First-principles data

EAM (force field) predicts that TaW (space group R-3m) has a unit cell volume (hexagonal axes) of 402.4 Å³, a number of atoms in the cell of 24 and a volume per atom of 16.77 Å³.